Formula  Symmetry  Theory  Result
Ce2Fe2O3S2  I4/mmm  r2SCAN  μ_0M 0.51 T; spin polarisation P(E_F) -100 %
VCoRuZn intermetallic  #216  r2SCAN  heat of formation -0.21 eV atom⁻¹
Na5Np3O12  P-62m  r2SCAN+U  μ_0M 0.042 T; spin polarisation P(E_F) -100 %
orthorhombic In4Se3 (100) on top of trigonal Ge2Sb2Te5 (0001)  -  r2SCAN+rVV10 with HSE06 band edges  valence band offset (In4Se3 relative to Ge2Sb2Te5) 0.19 eV; conduction band offset (In4Se3 relative to Ge2Sb2Te5) 0.48 eV